Calculations on Br<sub>2</sub>FY (P6<sub>3</sub>/mmc, no. 194) with rVV10 yield a unit cell volume of 192.2 Å³ and a number of atoms in the cell of 8.
With r2SCAN meta-GGA, we obtain for O<sub>11</sub>Pr<sub>2</sub>Te<sub>4</sub> (C2/c, no. 15) a unit cell volume of 1070 Å³ and a number of atoms in the cell of 68.
With DFT (PBEsol), we obtain for BeCd<sub>5</sub>S<sub>4</sub>Se<sub>2</sub> (Pmm2, no. 25) a unit cell volume of 284.5 Å³, a number of atoms in the cell of 12 and a volume per atom of 23.70 Å³.
Calculations on TiTa2Si2C5 (P3m1) with r2SCAN meta-GGA yield a unit cell volume of 123.7 Å³, a number of atoms in the cell of 10 and a volume per atom of 12.37 Å³.
With HSE06+D3, we obtain for K<sub>3</sub>As (potassium arsenide) (P6<sub>3</sub>/mmc, no. 194) a unit cell volume (8 atoms) of 273.7 Å³.
With PET-OMAD-S (machine-learned potential), we obtain for lanthanum gallium silicide (La<sub>2</sub>GaSi<sub>3</sub>) (Pmm2, no. 25) a unit cell volume (Z = 1) of 127.9 Å³.
With r2SCAN meta-GGA, we obtain for As<sub>2</sub>In<sub>3</sub>N (I-4m2, no. 119) a unit cell volume (12 atoms) of 281.6 Å³.
With HSE06 hybrid DFT, we obtain for C<sub>4</sub>OZr<sub>5</sub> (R-3m, no. 166) a unit cell volume (hexagonal axes) of 383.0 Å³ and a number of atoms in the cell of 30.
With rev-vdW-DF2, we obtain for GaB3N2As2 (Pmm2) a unit cell volume (Z = 1) of 111.7 Å³.
With rev-vdW-DF2, we obtain for Bi<sub>4</sub>Po<sub>7</sub>Sn (P-3m1, no. 164) a unit cell volume of 438.7 Å³ and a number of formula units Z of 1.
Calculations on delta-Al<sub>3</sub>Pd<sub>2</sub> with DFT (PBEsol) yield a unit cell volume of 78.94 Å³, a number of formula units Z of 1 and a volume per atom of 15.79 Å³.
Calculations on Si2Bi2Se (P-1) with r2SCAN+rVV10 yield a unit cell volume of 1158 Å³ and a number of atoms in the cell of 40.
Calculations on monoclinic Y2PtP2S (C2/m) with r2SCAN+rVV10 yield a unit cell volume of 559.2 Å³, a number of formula units Z of 4 and a volume per atom of 23.30 Å³.
With vdW-DF, we obtain for Cd<sub>5</sub>S<sub>4</sub>Te<sub>2</sub>Zn (Pmm2, no. 25) a unit cell volume of 349.3 Å³, a number of formula units Z of 1 and a volume per atom of 29.11 Å³.
Calculations on indium aluminum arsenide (In<sub>2</sub>AlAs<sub>3</sub>) (Cm, no. 8) with PET-MAD-S 1.6+D3(BJ) (machine-learned potential) yield a unit cell volume (Z = 2) of 312.2 Å³ and a volume per atom of 26.02 Å³.
Calculations on Ge<sub>2</sub>SiSnTe<sub>8</sub> (P-4, no. 81) with DFT (PBEsol) yield a unit cell volume (12 atoms) of 400.9 Å³.
With r2SCAN meta-GGA, we obtain for Pd3Au4Bi (Immm) a unit cell volume (Z = 2) of 283.4 Å³.
With r2SCAN meta-GGA, we obtain for potassium indium fluoride (KIn<sub>2</sub>F<sub>7</sub>) (Cmmm, no. 65) a unit cell volume (20 atoms) of 299.8 Å³.
With DFT (PBEsol), we obtain for Bi<sub>4</sub>CsKMg<sub>4</sub>Rb<sub>2</sub> (I4mm, no. 107) a unit cell volume of 846.9 Å³ and a number of formula units Z of 2.
Calculations on titanium tungsten beryllium silicide (Ti<sub>3</sub>W<sub>3</sub>Be<sub>4</sub>Si<sub>2</sub>) (Amm2, no. 38) with r2SCAN meta-GGA yield a unit cell volume of 304.1 Å³ and a number of formula units Z of 2.
Calculations on IrIn<sub>6</sub> intermetallic (P4/mmm, no. 123) with r2SCAN+D3(BJ) yield a unit cell volume (7 atoms) of 165.1 Å³.
With r2SCAN+rVV10, we obtain for FeGe<sub>8</sub>Sn<sub>3</sub>Te<sub>12</sub> (P1, no. 1) a unit cell volume of 680.4 Å³ and a number of atoms in the cell of 24.
Calculations on FePdNi intermetallic (Amm2, no. 38) with PET-OMat-S (machine-learned potential) yield a unit cell volume of 153.6 Å³, a number of formula units Z of 4 and a volume per atom of 12.80 Å³.
With r2SCAN+SOC, we obtain for Pd<sub>5</sub>Pb intermetallic (R32, no. 155) a unit cell volume (hexagonal axes) of 290.5 Å³ and a number of formula units Z of 3.
With r2SCAN meta-GGA, we obtain for Sc5Co4Pt (P4/mmm) a unit cell volume (Z = 1) of 159.7 Å³.
Calculations on SiC (silicon carbide) (Cmmm, no. 65) with vdW-DF3-opt2 yield a unit cell volume (Z = 4) of 116.5 Å³ and a volume per atom of 14.56 Å³.
Calculations on AsGaInP (Pm, no. 6) with DFT-LDA yield a unit cell volume of 190.6 Å³, a number of formula units Z of 2 and a volume per atom of 23.82 Å³.
With PBE+D3(BJ), we obtain for HfSSe<sub>3</sub>Zr (P3m1, no. 156) a unit cell volume (6 atoms) of 141.7 Å³.
With r2SCAN+D4, we obtain for YOBr (yttrium oxybromide) (P4/nmm, no. 129) a unit cell volume (Z = 2) of 122.9 Å³.
Calculations on ZrV<sub>3</sub> intermetallic (P4/nmm, no. 129) with SevenNet-l3i5 (machine-learned potential) yield a unit cell volume (Z = 2) of 126.1 Å³.
Calculations on L10 MnPd (P4/mmm, no. 123) with HSE06 hybrid DFT yield a unit cell volume (2 atoms) of 31.17 Å³.
With MACE-MPA-0 (machine-learned potential), we obtain for Y<sub>6</sub>Fe<sub>3</sub>Cu intermetallic (P-3, no. 147) a unit cell volume of 230.9 Å³ and a number of formula units Z of 1.